First-principles data

According to GGA-PBEsol, Mo2Si3C5 (space group R3m, #160) (+2% biaxial strain in (0001), no Poisson relaxation) has a minimum optical phonon frequency ω_min at the Γ point (imaginary modes negative) of 76.16 cm^-1.
According to r²SCAN, Nb2PtAl3 (space group Cmmm) has a minimum optical phonon frequency ω_min at the Γ point (imaginary modes negative) of 72.98 cm^-1.
According to GGA-PBEsol, WTi2B2 (space group P4/mbm, #127) has a minimum optical phonon frequency ω_min at the Γ point (imaginary modes negative) of 148.2 cm^-1.
At the GGA-PBEsol level, Mg3Te2S (space group Cc, #9) shows a minimum optical phonon frequency ω_min at the Γ point (imaginary modes negative) of 41.55 cm^-1, an orientationally averaged electronic relative permittivity ε_r,∞ of 5.304 and a static refractive index n(0) averaged over directions of 2.303.
At the GGA-PBEsol level, Pt5ZnP (space group P4/mmm, #123) shows a minimum optical phonon frequency ω_min at the Γ point (imaginary modes negative) of 63.78 cm^-1.
According to GGA-PBEsol, ZnHfN2 (space group I-42d) has a minimum optical phonon frequency ω_min at the Γ point (imaginary modes negative) of 130.7 cm^-1, an orientationally averaged electronic relative permittivity ε_r,∞ of 6.847, a direction-averaged lattice contribution to the thermal conductivity at room temperature of 19.11 W m⁻¹ K⁻¹, a κ_L perpendicular to c at room temperature of 18.53 W m⁻¹ K⁻¹, a lattice thermal conductivity κ_L along c at room temperature of 20.28 W m⁻¹ K⁻¹ and an average lattice thermal conductivity of the isotopically pure crystal at room temperature of 20.14 W m⁻¹ K⁻¹.
At the MACE-MPA-0 (machine-learned potential) level, AlSc5YN7 (space group R3m, #160) ([1-100] axis strained uniaxially by -2%) shows a minimum optical phonon frequency ω_min at the Γ point (imaginary modes negative) of 85.23 cm^-1.
According to PET-OMat-S (machine-learned potential), Al3ZnTi2 (space group Cmmm, #65) has a minimum optical phonon frequency ω_min at the Γ point (imaginary modes negative) of 147.4 cm^-1.
At the MACE-MPA-0 (machine-learned potential) level, InAgI4 (space group I-4, #82) shows a minimum optical phonon frequency ω_min at the Γ point (imaginary modes negative) of 22.65 cm^-1.
At the HSE level, sodium metaborate (space group Cmc2_1, #36) ([010] axis strained uniaxially by -1.5%) shows a minimum optical phonon frequency ω_min at the Γ point (imaginary modes negative) of 60.99 cm^-1.
According to r2SCAN+D3(BJ)-ATM, SrCa2As2 (space group P-3m1) (-1.2% biaxial strain in the (0001) plane) has a minimum optical phonon frequency ω_min at the Γ point (imaginary modes negative) of 99.86 cm^-1, an orientationally averaged electronic relative permittivity ε_r,∞ of 6.414, a static refractive index n(0) averaged over directions of 2.533 and an optical birefringence (extraordinary minus ordinary) of 0.074.
According to GGA-PBEsol, ordered Cs0.5Rb0.5KAuSb (space group Pm, #6) ((001) plane strained biaxially by -1.5%) has a minimum optical phonon frequency ω_min at the Γ point (imaginary modes negative) of 27.53 cm^-1.
According to GGA-PBEsol, PdCs2H6 (space group Fm-3m, #225) has a minimum optical phonon frequency ω_min at the Γ point (imaginary modes negative) of 57.80 cm^-1, an orientationally averaged electronic relative permittivity ε_r,∞ of 2.902, a static refractive index n(0) averaged over directions of 1.704 and an optical birefringence (extraordinary minus ordinary) of 0.000.
At the r²SCAN level, zinc selenide (+2.25% strain along the [110] axis, no transverse cell relaxation) shows a minimum optical phonon frequency ω_min at the Γ point (imaginary modes negative) of 193.4 cm^-1, an orientationally averaged electronic relative permittivity ε_r,∞ of 6.443 and a static refractive index n(0) averaged over directions of 2.538. In experiments on unstrained ZnSe (F-43m), the refractive index is 2.4 (at 2500 nm). In experiments on unstrained ZnSe (cubic, F-43m), the electronic permittivity is 5.9.
At the GGA-PBEsol level, InGa3PAs3 (space group Amm2) shows a minimum optical phonon frequency ω_min at the Γ point (imaginary modes negative) of 42.05 cm^-1.
At the Tersoff (force field) level, lonsdaleite germanium shows a minimum optical phonon frequency ω_min at the Γ point (imaginary modes negative) of 110.9 cm^-1.
At the GFN1-xTB (tight binding) level, B4N2PAs (space group P3m1, #156) (6 GPa) shows a minimum optical phonon frequency ω_min at the Γ point (imaginary modes negative) of 129.2 cm^-1.
At the PET-MAD-S 1.6 (machine-learned potential) level, Ga2Ti6C (space group P4/mmm, #123) (+2% strain along the [001] axis, no transverse cell relaxation) shows a minimum optical phonon frequency ω_min at the Γ point (imaginary modes negative) of 120.2 cm^-1.
According to GGA-PBEsol, AuSrP (space group P6_3/mmc, #194) (same cell size and shape as SrAuAs) has a minimum optical phonon frequency ω_min at the Γ point (imaginary modes negative) of 50.79 cm^-1.
At the r²SCAN level, FeMn (space group Cmmm, #65) (remark: doubtful) shows a minimum optical phonon frequency ω_min at the Γ point (imaginary modes negative) of 174.5 cm^-1.
At the GFN1-xTB (tight binding) level, GeSiC (space group P3m1, #156) (6 GPa) shows a minimum optical phonon frequency ω_min at the Γ point (imaginary modes negative) of -28.48 cm^-1.
According to r²SCAN, ordered Ba0.5Ca0.5As (space group P-6m2, #187) has a minimum optical phonon frequency ω_min at the Γ point (imaginary modes negative) of 98.81 cm^-1.
At the BEEF-vdW level, In2NiPd (space group Fm-3m, #225) shows a minimum optical phonon frequency ω_min at the Γ point (imaginary modes negative) of 91.43 cm^-1.
According to r²SCAN, ordered MgSn0.5Si0.5P2 (space group I-4, #82) has a minimum optical phonon frequency ω_min at the Γ point (imaginary modes negative) of 110.4 cm^-1, a direction-averaged lattice contribution to the thermal conductivity at room temperature of 16.78 W m⁻¹ K⁻¹, a κ_L perpendicular to c at room temperature of 16.89 W m⁻¹ K⁻¹, a lattice thermal conductivity κ_L along c at room temperature of 16.56 W m⁻¹ K⁻¹ and an average lattice thermal conductivity of the isotopically pure crystal at room temperature of 17.58 W m⁻¹ K⁻¹.